Simulation summary

When the Sr-Ca-Y-Pt compound SrCa2YPt [P4/mmm] is calculated with r²SCAN, the density of states at the Fermi energy is 0.59 per eV per atom.
When the thallium rhodium oxide Tl3RhO3 [P21/m] is calculated with r2SCAN+rVV10, the density of states at the Fermi energy is 0.049 per eV per atom.
When CuMn2Se2S2 [F-43m] is calculated with r²SCAN, the density of states at the Fermi energy is 0.36 per eV per atom.
We ran r2SCAN+rVV10 on the copper manganese indium telluride CuMnIn2Te4 [I-42m] and found that its density of states at the Fermi energy is 0.41 per eV per atom.
We ran r2SCAN+rVV10 on the Nb-Be-Bi compound NbBeBi [Cmcm] and found that its density of states at the Fermi energy is 0.34 per eV per atom.
We ran r²SCAN on the Mg-Hf-Rh compound Mg2Hf2Rh3 [R-3m] and found that its density of states at the Fermi energy is 0.52 per eV per atom.
When the Sr-Sn compound SrSn2 [P-3m1] is calculated with r²SCAN, the density of states at the Fermi energy is 0.087 per eV per atom.
We ran r²SCAN on the Nb-W-Mo compound Nb2W3Mo2 [R-3m] and found that its density of states at the Fermi energy is 0.43 per eV per atom.
We ran r²SCAN on Cr2SiB2 [Cmmm] and found that its density of states at the Fermi energy is 0.29 per eV per atom.
When the Pt-Al-Sn compound Pt2AlSn [P21/m] is calculated with r²SCAN, the density of states at the Fermi energy is 0.31 per eV per atom.
We ran r2SCAN+rVV10 on Y8Si3PTe3 [R-3m] and found that its density of states at the Fermi energy is 0.36 per eV per atom.
When the sodium cerium thorium telluride Na3CeTh2Te6 [C2/m] is calculated with r2SCAN+rVV10, the density of states at the Fermi energy is 0.71 per eV per atom.
When Ni21Sn2P6 [Fm-3m] is calculated with r²SCAN, the density of states at the Fermi energy is 0.23 per eV per atom.
When YIrAsO [P4/nmm] is calculated with r²SCAN, the density of states at the Fermi energy is 0.25 per eV per atom.
We ran r²SCAN on the Au-Ga compound Au3Ga [Cmcm] and found that its density of states at the Fermi energy is 0.23 per eV per atom.
When KMo2O2Cl6 [C2/m] is calculated with r2SCAN+U+rVV10, the density of states at the Fermi energy is 0.20 per eV per atom.
When the Cr-Al compound Cr4Al11 [P-1] is calculated with r²SCAN, the density of states at the Fermi energy is 0.33 per eV per atom.
We ran r2SCAN+rVV10 on Th5PSe4 [I4/mmm] and found that its density of states at the Fermi energy is 0.64 per eV per atom.
We ran r²SCAN on the Sr-Ag-Ga compound Sr2Ag3Ga5 [P-4m2] and found that its density of states at the Fermi energy is 0.34 per eV per atom.
We ran r²SCAN on the Mo-Ni-Pt compound MoNi5Pt6 [Cmmm] and found that its density of states at the Fermi energy is 0.94 per eV per atom.
When the Mg-Rh-Pt compound MgRhPt [Imma] is calculated with r²SCAN, the density of states at the Fermi energy is 0.48 per eV per atom.
When the neodymium sulfide Nd3S4 [I-43d] is calculated with r²SCAN, the density of states at the Fermi energy is 0.69 per eV per atom.
When the La-Ir-Ga compound La2IrGa2 [C2/m] is calculated with r²SCAN, the density of states at the Fermi energy is 0.75 per eV per atom.
We ran r²SCAN on the yttrium silicide Y4Si7 [Pmm2] and found that its density of states at the Fermi energy is 0.39 per eV per atom.
We ran r²SCAN on Co2NiPt9 [P4/mmm] and found that its density of states at the Fermi energy is 1.03 per eV per atom.
When the yttrium scandium telluride YSc2Te4 [Cmcm] is calculated with r2SCAN+rVV10, the density of states at the Fermi energy is 0.54 per eV per atom.
When Sc2MgO [R-3m] is calculated with r²SCAN, the density of states at the Fermi energy is 0.63 per eV per atom.
We ran r²SCAN on the Ti-Fe-Co compound Ti2FeCo3 [R-3m] and found that its density of states at the Fermi energy is 0.94 per eV per atom.
When the yttrium cobalt boride YCoB4 [Pbam] is calculated with r²SCAN, the density of states at the Fermi energy is 0.065 per eV per atom.
When the Ta-Nb-Mo-Cr compound TaNbMoCr [F-43m] is calculated with r²SCAN, the density of states at the Fermi energy is 0.76 per eV per atom.
We ran r²SCAN on the Sr-Ag-Al-Sn compound Sr2Ag4AlSn3 [P-4m2] and found that its density of states at the Fermi energy is 0.41 per eV per atom.
When the yttrium titanium nickel germanide Y2TiNi4Ge3 [P-4m2] is calculated with r²SCAN, the density of states at the Fermi energy is 0.55 per eV per atom.